Simulation summary

PBEsol predicts that Fe$_{7}$Co$_{2}$ (space group #164) ((0001) biaxial strain, ε = +1.5%) has a strain normal to the (0001) plane of -0.859 %.
r²SCAN gives SiSn (space group P63mc) (+2% biaxial strain in the (0001) plane) a strain normal to the (0001) plane of -0.622 %.
r²SCAN gives Mg$_{2}$Cd$_{4}$S$_{3}$Se$_{3}$ (space group #156) ((0001) biaxial strain, ε = +2%) a strain normal to the (0001) plane of -1.859 %.
PBEsol gives ordered Sc$_{0.5}$In$_{0.5}$N (space group #166) ((0001) biaxial strain, ε = +1.5%) a strain normal to the (0001) plane of -0.796 %.
r²SCAN predicts that Sb$_{3}$Se$_{2}$ (space group #166) ((0001) biaxial strain, ε = -1.2%) has a strain normal to the (0001) plane of 1.530 %.
r²SCAN gives Ir$_{3}$CuAl$_{6}$ (space group #156) ((0001) biaxial strain, ε = -1%) a strain normal to the (0001) plane of 0.692 %.